Simulation summary

Crystal & Space group & Case & Theory & Remark & Result \\
\hline
Sr2AlNbO6 & Fm-3m & O vacancy & r2SCAN with HSE06 band edges & - & E(2+/+) - E$_{VBM}$ 3.22 eV; E$_{CBM}$ - E(2+/+) 1.30 eV; E(+/0) - E$_{VBM}$ 3.93 eV; E$_{CBM}$ - E(+/0) 0.59 eV; E(0/-) - E$_{VBM}$ 4.17 eV; E$_{CBM}$ - E(0/-) 0.34 eV \\
ordered Mg$_{0.25}$Cd$_{0.5}$Zn$_{0.25}$Se & I$\bar{4}$, no. 82 & Al at the Mg position (AlMg) & DD-RSH-CAM & - & E(+/0) - E$_{VBM}$ 2.82 eV; E$_{CBM}$ - E(+/0) 0.03 eV \\
CaAl2O4 & P21/c & Al on Ca's site, site 4e at 0.0 0.21 0.13 & DD-RSH-CAM & further charges may be stable & E(+/-) - E$_{VBM}$ 6.93 eV; E$_{CBM}$ - E(+/-) 1.61 eV \\
α-BaZn$_2$As$_2$ & - & interstitial H (H$_\text{i}$) & r2SCAN with HSE06 band edges & - & E(+/-) - E$_{VBM}$ 0.24 eV; E$_{CBM}$ - E(+/-) 0.54 eV \\
YCuOSe & P4/nmm, no. 129 & Mg at the Y position (MgY) & r2SCAN with HSE06 band edges & - & E(0/-) - E$_{VBM}$ 0.04 eV; E$_{CBM}$ - E(0/-) 2.39 eV \\
hexagonal lanthanum(III) oxide & P$\bar{3}$m1, no. 164 & defect pair of Sr at the La position and N at the O position (SrLa–NO) & DFT-r2SCAN & - & E(-/2-) - E$_{VBM}$ 1.80 eV \\
Hg2Ge2AsP3 & C2 & C substituting for As & DFT-HSE06 & - & E(0/-) - E$_{VBM}$ 0.00 eV; E$_{CBM}$ - E(0/-) 0.49 eV \\
KErO2 & R-3m & interstitial H & DFT-HSE06 & 4f levels left out & E(+/-) - E$_{VBM}$ 3.77 eV; E$_{CBM}$ - E(+/-) 1.87 eV \\